Crystal & Space group & Case & Theory & Remark & Result \\
\hline
Sc2W3O12 & Pbcn & interstitial Sc & r²SCAN with HSE06 band edges & further charges may be stable & (+3/+2) level relative to the valence band maximum 3.51 eV; (+3/+2) level's depth below the conduction band minimum 2.24 eV; (+2/+1) level relative to the valence band maximum 4.41 eV; (+2/+1) level's depth below the conduction band minimum 1.34 eV \\
HgZnS2 & Cm & Zn vacancy, site 2a at 0.75 0 0.24 & HSE & further charges may be stable & (+4/+2) level relative to the valence band maximum 0.18 eV; (+4/+2) level's depth below the conduction band minimum 1.34 eV; (+2/0) level relative to the valence band maximum 0.56 eV; (+2/0) level's depth below the conduction band minimum 0.96 eV; (0/-2) level relative to the valence band maximum 0.73 eV; (0/-2) level's depth below the conduction band minimum 0.79 eV \\
orthorhombic molybdenum trioxide & - & Sb-for-Mo substitution (SbMo) & r²SCAN+rVV10 with HSE06 band edges & - & (0/-1) level relative to the valence band maximum 2.04 eV; (0/-1) level's depth below the conduction band minimum 1.23 eV \\
ReO3-type uranium trioxide & - & Li in an interstitial position (Li_i) & r²SCAN with HSE06 band edges & The perfect crystal gains by a distortion that a defect or a carrier set off in another calculation, so it is probably unstable at 0 K, and these numbers are for the undistorted form & (+1/0) level relative to the valence band maximum 2.46 eV; (+1/0) level's depth below the conduction band minimum 0.79 eV \\
Zn2SnSe4 & I-4 & Se on Zn's site, site 2c at 0 0.5 0.25 & DD-RSH-CAM & - & (-1/-2) level relative to the valence band maximum 1.84 eV; (-1/-2) level's depth below the conduction band minimum 0.30 eV \\
diamond (carbon) & - & substitutional I (IC) & r²SCAN with HSE06 band edges & - & (+3/+2) level relative to the valence band maximum 0.80 eV; (+3/+2) level's depth below the conduction band minimum 4.51 eV; (+2/+1) level relative to the valence band maximum 2.01 eV; (+2/+1) level's depth below the conduction band minimum 3.30 eV; (+1/0) level relative to the valence band maximum 3.62 eV; (+1/0) level's depth below the conduction band minimum 1.68 eV \\
Sc2GeSe4 & Fd-3m & N-for-Se substitution (NSe) & r²SCAN+rVV10 with HSE06 band edges & - & (0/-1) level relative to the valence band maximum 0.01 eV; (0/-1) level's depth below the conduction band minimum 1.23 eV \\
Al6NaRb2F21 & C2 & F monovacancy (VF), direct coordinates 0.14 0.72 0.12, Wyckoff symbol 4c & r²SCAN with HSE06 band edges & By its imaginary polar vibration the perfect crystal would distort at 0 K, and these numbers are for the undistorted form & (+1/0) level relative to the valence band maximum 7.29 eV; (+1/0) level's depth below the conduction band minimum 2.28 eV; (0/-1) level relative to the valence band maximum 8.39 eV; (0/-1) level's depth below the conduction band minimum 1.17 eV \\
4H-SiC & P63mc & interstitial C & HSE & - & (+2/+1) level relative to the valence band maximum 0.99 eV; (+2/+1) level's depth below the conduction band minimum 2.15 eV; (+1/0) level relative to the valence band maximum 1.56 eV; (+1/0) level's depth below the conduction band minimum 1.58 eV; (0/-1) level relative to the valence band maximum 2.54 eV; (0/-1) level's depth below the conduction band minimum 0.60 eV \\
bixbyite indium oxide & - & Ga–Ga complex (GaIn–GaIn) & HSE & - & (+1/0) level relative to the valence band maximum 0.57 eV; (+1/0) level's depth below the conduction band minimum 2.04 eV \\
SmNaSe2 & R-3m & Se interstitial (Se_i) & r²SCAN+rVV10 with HSE06 band edges & further charges may be stable; 4f levels left out & (+2/0) level relative to the valence band maximum 0.40 eV; (+2/0) level's depth below the conduction band minimum 2.14 eV; (0/-2) level relative to the valence band maximum 2.43 eV; (0/-2) level's depth below the conduction band minimum 0.11 eV \\
SrSiN2 & P21/c & Fe on Sr's site & r²SCAN with HSE06 band edges & - & (+1/0) level relative to the valence band maximum 0.48 eV; (+1/0) level's depth below the conduction band minimum 3.60 eV; (0/-1) level relative to the valence band maximum 2.39 eV; (0/-1) level's depth below the conduction band minimum 1.68 eV; (-1/-3) level relative to the valence band maximum 3.70 eV; (-1/-3) level's depth below the conduction band minimum 0.37 eV \\
indium gallium zinc oxide (ZnInGaO4) & R3m & Na-for-Zn substitution (NaZn) & r²SCAN with HSE06 band edges & further charges may be stable & (0/-1) level relative to the valence band maximum 0.87 eV; (0/-1) level's depth below the conduction band minimum 2.14 eV \\
Cd5TeS4 & I-4m2 & S-on-Cd antisite (SCd), 4e (0, 0, 0.19) & HSE & - & (0/-2) level relative to the valence band maximum 1.35 eV; (0/-2) level's depth below the conduction band minimum 0.03 eV \\
1:2 ordered perovskite barium magnesium niobate & - & Co-for-Mg substitution (CoMg) & r²SCAN with HSE06 band edges & further charges may be stable & (0/-1) level relative to the valence band maximum 3.44 eV \\
non-crystalline O-Zr (33.3 at.% Zr, balance O) & - & Pb-for-Zr substitution (PbZr), average over sites & HSE & this method failed its lab check; a learned potential made the glass; the carrier often lies away from the defect & (+1/0) level relative to the valence band maximum 0.93 eV; (+1/0) level's depth below the conduction band minimum 4.28 eV \\
Al2CaBa2P4 & C2/m & H in an interstitial position (H_i) & r²SCAN+rVV10 with HSE06 band edges & - & (+1/-1) level relative to the valence band maximum 0.84 eV; (+1/-1) level's depth below the conduction band minimum 0.17 eV \\
Ge2SiS4 & P21/c & H in an interstitial position (H_i) & DD-RSH-CAM & - & (+1/-1) level relative to the valence band maximum 1.79 eV; (+1/-1) level's depth below the conduction band minimum 1.60 eV \\
ScInS2 & R-3m & S vacancy & DD-RSH-CAM & - & (+2/0) level relative to the valence band maximum 0.62 eV; (+2/0) level's depth below the conduction band minimum 0.26 eV \\
Zn2GeSiP4 & I-4 & Tb on Zn's site, site 2c at 0 0.5 0.25 & r²SCAN with HSE06 band edges & 4f levels left out & (+1/0) level relative to the valence band maximum 1.70 eV; (+1/0) level's depth below the conduction band minimum 0.19 eV \\
α-quartz silica & P3221 & As–C complex (AsSi–CO) & PBE0 & As_Si–C_O(+1) can rearrange into a lower defect; As_Si–C_O can rearrange into a lower defect; the host may rearrange around As_Si–C_O(+2) & (+2/+1) level relative to the valence band maximum 1.38 eV \\
beta-silicon nitride & - & Al–O complex (Al_Si–O_i) & HSE & the host may rearrange around Al_Si–O_i(-3) & (-1/-3) level relative to the valence band maximum 2.99 eV; (-1/-3) level's depth below the conduction band minimum 2.79 eV \\
Ba2TeSe2 & I4/mmm & H in an interstitial position (H_i) & r²SCAN+rVV10 with HSE06 band edges & - & (+1/0) level relative to the valence band maximum 1.11 eV; (+1/0) level's depth below the conduction band minimum 0.86 eV \\
WScN3 & P21/m & H in an interstitial position (H_i) & r²SCAN with HSE06 band edges & further charges may be stable & (+1/-1) level relative to the valence band maximum 2.49 eV; (+1/-1) level's depth below the conduction band minimum 0.09 eV \\
non-crystalline O-Y (40 at.% Y, balance O) & - & N in an interstitial position (N_i), average over sites & r²SCAN & the same calculation in HSE06 failed its lab check; a learned potential made the glass & (+1/0) level relative to the valence band maximum 1.22 eV; (0/-1) level relative to the valence band maximum 1.61 eV; (-1/-2) level relative to the valence band maximum 2.51 eV; (-2/-3) level relative to the valence band maximum 1.90 eV; (+1/-1) level relative to the valence band maximum 1.42 eV; (-1/-3) level relative to the valence band maximum 2.20 eV \\
Ag3LaP2S8 & C2/c & S monovacancy (VS), Wyckoff position 8f (0.13, 0.05, 0.02) & HSE & - & (+2/+1) level relative to the valence band maximum 0.30 eV; (+2/+1) level's depth below the conduction band minimum 2.74 eV; (+1/0) level relative to the valence band maximum 0.38 eV; (+1/0) level's depth below the conduction band minimum 2.66 eV \\
rhodium(III) oxide (Rh2O3) & Pbcn & O interstitial (O_i) & r²SCAN with HSE06 band edges & - & (+2/0) level relative to the valence band maximum 0.77 eV; (+2/0) level's depth below the conduction band minimum 1.77 eV; (0/-2) level relative to the valence band maximum 2.36 eV; (0/-2) level's depth below the conduction band minimum 0.18 eV \\
TaI2Cl3 & P-1 & I monovacancy (VI), 2i site at (0.5, 0.61, 0.35) & HSE & further charges may be stable & (+1/0) level relative to the valence band maximum 1.50 eV; (+1/0) level's depth below the conduction band minimum 0.95 eV; (0/-1) level relative to the valence band maximum 2.21 eV; (0/-1) level's depth below the conduction band minimum 0.24 eV \\
skutterudite Co2Ge3Te3 & R-3 & I on Te's site, site 18f at 0.02 0.18 0.33 & r²SCAN with HSE06 band edges & further charges may be stable & (+1/0) level relative to the valence band maximum 1.08 eV; (+1/0) level's depth below the conduction band minimum 0.02 eV \\
magnesium orthotellurate (Mg3TeO6) & R3 & H in an interstitial position (H_i) & r²SCAN with HSE06 band edges & - & (+1/0) level relative to the valence band maximum 4.16 eV; (+1/0) level's depth below the conduction band minimum 0.88 eV; (0/-1) level relative to the valence band maximum 4.24 eV; (0/-1) level's depth below the conduction band minimum 0.80 eV \\
Cu2HgSiTeS3 & Cm & Te vacancy & r²SCAN with HSE06 band edges & - & (0/-1) level relative to the valence band maximum 1.07 eV; (0/-1) level's depth below the conduction band minimum 0.14 eV \\
PtSi3As2 & P1 & Pt monovacancy (VPt), on the 1a site, fractional coordinates 0, 0, 0 & r²SCAN with HSE06 band edges & - & (0/-1) level relative to the valence band maximum 0.51 eV; (0/-1) level's depth below the conduction band minimum 0.26 eV \\